First-principles data

According to r2SCAN meta-GGA, La$_{6}$Si$_{2}$N (P2$_{1}$/c) has an electrons per atom (filled shells, N 2p) of 3.9 and a band centre from the Fermi level (filled shells, N 2p) of -3.24 eV.